Calculated properties

* trigonal ordered Ta0.5Nb0.5S2 [P-3m1, trigonal], 1 + 1 superlattice: PBEsol+DMFT γ 4.857 mJ/(mol K²)
* monoclinic TiRhSn [Cm, monoclinic]: r²SCAN heat capacity at 50 K and constant volume 18.0 J/(mol K), heat capacity at 100 K and constant volume 45.0 J/(mol K), heat capacity at 200 K and constant volume 64.8 J/(mol K), heat capacity at 298 K and constant volume 69.9 J/(mol K), heat capacity at 600 K and constant volume 73.5 J/(mol K), heat capacity at 1000 K and constant volume 74.4 J/(mol K)